Task: estimate the r²SCAN result for Sn_Nb in tetragonal Na2TlNbO4 (space group I-42m) (1 out of 4).
Answer: total magnetization of the cell 1 μB and max. atomic spin moment m_s 0.135 μB

Q: What does r2SCAN+D3(BJ) give for Sb_Ge (site 5 of 5) in trigonal Sn5Ge5Si6 (space group P3m1) (1 out of 15) (remark: doubtful)?
A: The total magnetization of the cell is 0.410 μB and the max. atomic spin moment m_s is 0.028 μB.

Q: What does LDA give for Sn_Sb in a sheet of BiSbSeTe2 (1 out of 7)?
A: The total magnetization of the cell is 0.978 μB and the max. atomic spin moment m_s is 0.136 μB.

Q: What does r²SCAN give for V_F× (site 1 of 3) in orthorhombic cesium tin fluoride (space group Pnma) (40-site supercell)?
A: The total magnetization of the cell is 1 μB and the max. atomic spin moment m_s is 0.048 μB.

Task: estimate the r²SCAN result for a neutral Cu interstitial in H4MnO2Cl2 (space group C2/m) (36-atom cell) (remark: not the ground state).
Answer: total magnetization of the cell 19.07 μB and max. atomic spin moment m_s 4.404 μB

Q: What does rVV10 give for Sb substituting for Mo in W3MoSe4Te4 (space group P-6m2) (1 in 4) (remark: doubtful)?
A: The total magnetization of the cell is 0.217 μB and the max. atomic spin moment m_s is 0.057 μB.

Q: What does PBEsol+D3(BJ) give for V_Br× (site 1 of 2) in rhombohedral K2SrSnBr6 (space group R3) (30-site supercell)?
A: The total magnetization of the cell is 1 μB and the max. atomic spin moment m_s is 0.710 μB.

Q: What does DD-RSH-CAM give for Hf substituting for Sc in ScVO4 (space group C2/c) (1 in 4)?
A: The total magnetization of the cell is 1 μB.

Q: What does r²SCAN give for a neutral N vacancy in a sheet of PdN2O6 (36-atom cell)?
A: The total magnetization of the cell is 1 μB and the max. atomic spin moment m_s is 0.305 μB.

Q: What does r2SCAN+D3(BJ)-ATM give for N_O (next to 1 Hf and 2 Zr) in monoclinic HfZr2TiO8 (space group C2/m) (1 out of 24)?
A: The total magnetization of the cell is 1 μB and the max. atomic spin moment m_s is 0.679 μB.

Task: estimate the HSEsol result for Zr substituting for Hf in ScHfCoZn (space group P4mm) (25% Zr) (remark: doubtful).
Answer: total magnetization of the cell 4.198 μB and max. atomic spin moment m_s 1.716 μB

Task: estimate the r²SCAN result for Cu_Si in beta-strontium orthosilicate (space group P21/c) (1 out of 4).
Answer: total magnetization of the cell 3 μB and max. atomic spin moment m_s 1.048 μB

Q: What does GGA-PBEsol give for Pt_Sb× in tetragonal Hf2FePtSb2 (space group I-42d) (24-site supercell)?
A: The total magnetization of the cell is 1.067 μB and the max. atomic spin moment m_s is 1.011 μB.

Task: estimate the GGA-PBEsol result for Fe_i× in trigonal RbAg2FeV2O8 (space group P-3) (42-site supercell) (remark: not the ground state).
Answer: total magnetization of the cell 17 μB and max. atomic spin moment m_s 3.631 μB

Q: What does GGA-PBEsol give for Cd_Si× in thenardite-type cadmium orthosilicate (28-site supercell)?
A: The total magnetization of the cell is 2 μB and the max. atomic spin moment m_s is 0.255 μB.

Q: What does GGA-PBEsol give for Sb substituting for Se (2-fold site) in PbSe3 (space group Pnma) (1 in 24)?
A: The total magnetization of the cell is 0.920 μB and the max. atomic spin moment m_s is 0.159 μB.

Task: estimate the r²SCAN result for a neutral Rb vacancy in Rb2TeO2F4 (space group I4/m) (36-atom cell).
Answer: total magnetization of the cell 1 μB and max. atomic spin moment m_s 0.146 μB

Task: estimate the AM05 result for Li_Ta in M-type lutetium tantalate (1 out of 4).
Answer: total magnetization of the cell 4 μB and max. atomic spin moment m_s 0.754 μB

Task: estimate the HISS result for tetragonal VAu7Cu8 (space group I4/mmm) (middle one of the dopant pairs) (remark: doubtful).
Answer: total magnetization of the cell 5.95 μB

Task: estimate the LDA result for Ir_Mg in post-perovskite magnesium metagermanate (space group Cmcm) (1 out of 6).
Answer: total magnetization of the cell 0.958 μB and max. atomic spin moment m_s 0.650 μB